1. CsTi50 in I4/m: DFT (PBEsol) net magnetic moment μ 0.00 Bohr magnetons per atom
2. UBa<sub>2</sub>S<sub>6</sub> in P4<sub>2</sub>/nmc: r2SCAN+rVV10 (remark: elastically unstable) second-order elastic constant C<sub>11</sub> 105 GPa, second-order elastic constant C<sub>12</sub> 46.8 GPa, second-order elastic constant C<sub>13</sub> 22.3 GPa, second-order elastic constant C<sub>33</sub> 85.1 GPa, second-order elastic constant C<sub>44</sub> 0.1 GPa, second-order elastic constant C<sub>66</sub> 34.8 GPa
3. monoclinic Cu<sub>2</sub>SiS<sub>3</sub>: DFT (r2SCAN) (remark: signs depend on the cell's orientation) electronic EO coefficient r<sub>21</sub>^el 1.01 pm/V, electronic EO coefficient r<sub>62</sub>^el 1.02 pm/V, electronic EO coefficient r<sub>42</sub>^el 1.12 pm/V, electronic EO coefficient r<sub>11</sub>^el -0.89 pm/V, electronic EO coefficient r<sub>23</sub>^el 1.17 pm/V, electronic EO coefficient r<sub>31</sub>^el 0.54 pm/V
4. Sc<sub>2</sub>ErRb<sub>3</sub>Se<sub>6</sub> in C2/m: hybrid DFT (HSE06) (remark: 4f levels left out) calculated E<sub>g</sub> 2.42 eV
5. C<sub>15</sub>H<sub>18</sub>O<sub>2</sub> in P-1: r2SCAN+rVV10 shifted to the HSE06 gap direct optical absorption onset E<sub>onset</sub> at 1 μm⁻¹ 3.57 eV, calculated onset–gap separation (E<sub>onset</sub> − E<sub>gap</sub>) 0.06 eV, direct optical absorption onset E<sub>onset</sub> at 10 μm⁻¹ 3.63 eV, direct contribution to the absorption coefficient at 589 nm 0.00 per μm, η<sub>max</sub> of an ideal 0.5 μm thick solar cell (direct transitions only) 1.0 %
6. Zr3BeAlC4 in R3m: r2SCAN+rVV10 bulk modulus B<sub>0</sub> 220 GPa
7. HoS(100) deposited on Sb<sub>2</sub>S<sub>3</sub>(100): r2SCAN+rVV10 shortest interatomic distance across the interface 2.67 angstrom, interfacial dipole energy -1.55 eV
8. GaAlNa<sub>2</sub>SSe<sub>3</sub> in P1: MACE-MPA-0 (machine-learned potential) min. optical phonon freq. at Γ (imag. as negative) 62.75 1/cm
9. AlCuLi in Imma, (103) face: DFT (r2SCAN) specific surface energy 1.21 J/m²
10. FrIF<sub>2</sub> in R-3m: hybrid DFT (HSE06) calculated minimum direct energy gap 3.97 eV, calculated band gap including spin-orbit coupling 3.64 eV, calculated lowest direct bandgap including spin-orbit interaction 3.67 eV
11. SnTiZr in Pnma: DFT (r2SCAN) net magnetic moment μ 0.38 Bohr magnetons per atom
12. Ir(111) on a B-type pentoxide-type Ta<sub>2</sub>O<sub>5</sub>(111) substrate: r2SCAN+rVV10 interfacial distance 1.93 angstrom
13. I-42d CdSiAs2(110) on I-42d AgInS2(110): r2SCAN+rVV10 with dielectric-dependent hybrid r2SCAN band edges (remark: not checked against measurements) valence band discontinuity ΔE<sub>v</sub> (positive if higher in CdSiAs<sub>2</sub>) 0.84 eV, conduction band discontinuity ΔE<sub>c</sub> (positive if higher in CdSiAs<sub>2</sub>) 0.62 eV
14. Ni<sub>2</sub>BiTe<sub>2</sub> in R-3m: r2SCAN+rVV10 total DOS at the Fermi energy calculated with SOC 0.72 per eV per atom
15. RhNi<sub>6</sub>Fe in P-6m2: DFT (r2SCAN) average imaginary part of the interband relative permittivity (800–2500 nm) 44
16. SnGeO4 in I-4: DFT (r2SCAN) modulus of elasticity in shear 10 GPa, E 26 GPa
17. Sm<sub>2</sub>LaNa<sub>3</sub>Se<sub>6</sub> in C2/m: hybrid DFT (HSE06) (remark: 4f levels left out) calculated E<sub>g</sub> 2.66 eV
18. Pt<sub>3</sub>LaBa<sub>4</sub>O<sub>12</sub> in C2/m: DFT (r2SCAN) second-order elastic constant C<sub>11</sub> 144 GPa, second-order elastic constant C<sub>12</sub> 61.5 GPa, second-order elastic constant C<sub>13</sub> 88.6 GPa, second-order elastic constant C<sub>22</sub> 148 GPa, second-order elastic constant C<sub>23</sub> 84.2 GPa, second-order elastic constant C<sub>33</sub> 198 GPa
19. Y<sub>2</sub>SiGe in Amm2: MS1 calculated E<sub>g</sub> 0.00 eV
20. Bi<sub>6</sub>Mn<sub>2</sub>CrCa<sub>15</sub>N<sub>6</sub> in P4/mmm: r2SCAN+rVV10 calculated E<sub>g</sub> 0.00 eV
21. PtNi in R-3m, (01-12) face, PtNi termination above PtNi: DFT (r2SCAN) specific surface energy 1.79 J/m²
22. AlCo<sub>2</sub>FeC in P4/mmm, +1% biaxial strain in the (100) plane: hybrid DFT (HSE06) calculated E<sub>g</sub> 0.00 eV
23. Sn<sub>3</sub>ZnPt<sub>4</sub>Y<sub>2</sub> in P-4m2: DFT (r2SCAN) volume per atom 20.8 Å³ per atom
24. Sc2ZnSe in Cmcm: DFT (r2SCAN) ρλ along the worst axis 23.6 ×10⁻¹⁶ Ω m²
25. Ba2GeO4 in P21/c: DFT (r2SCAN) 1D u<sub>rms</sub>(Ba) at 298 K 0.098 angstrom, 1D u<sub>rms</sub>(Ge) at 298 K 0.077 angstrom, 1D u<sub>rms</sub>(O) at 298 K 0.123 angstrom
26. AuRa in Cmcm, wavelength: 633, thickness: 10: r2SCAN, from the optical spectrum intraband plasma frequency 4.27 eV
27. Ca3VN3 in Cmcm, at 600 K: DFT (r2SCAN) a-axis lattice thermal conductivity 3.4 W/mK, κ<sub>L</sub> along b 4.0 W/mK, lattice part of the thermal conductivity along c 4.7 W/mK
28. CuTa in P2<sub>1</sub>/m: DFT (r2SCAN) volume per atom 14.8 Å³ per atom
29. Rb2Cd3O4 in C2/c: DFT (r2SCAN) mean Bader charge on rubidium atoms 0.83 e, mean Bader charge on cadmium atoms 1.12 e, mean Bader charge on oxygen atoms -1.26 e
30. PtPdLaGe<sub>2</sub> in P4/nmm: DFT (r2SCAN) modulus of elasticity in shear 45.4 GPa, E 122 GPa, Poisson ratio (ν) 0.34, density 9.99 g cm⁻³, modulus of hydrostatic compression 129 GPa, universal anisotropy index A^U 0.44
31. NiRh3Al8 in Pm-3m: DFT (r2SCAN) volume per atom 16.1 Å³ per atom
32. MgCu2-type Al<sub>2</sub>Lu: DFT (r2SCAN) bulk modulus B<sub>0</sub> 91 GPa